Calculated properties

| Crystal | Symmetry | Case | Method | V/N [Å^3/atom] |
|---|---|---|---|---|
| hexagonal GaHfPd2 | P6_3/mmc, hexagonal | - | r2SCAN | 17 |
| Fe3P | I-4 | - | r2SCAN | 11 |
| monoclinic NiPdMn | C2/m, monoclinic | under an applied pressure of 2.5 GPa | r2SCAN | 13 |
| hexagonal InAuAg6 | P-6m2, hexagonal | - | r2SCAN | 18 |